First-principles data

Compound	Symmetry	Method	Volume of the conventional unit cell [Å³]	Number of atoms in the cell
HfZrSn2S8	No. 12	GGA-PBEsol	550.6	24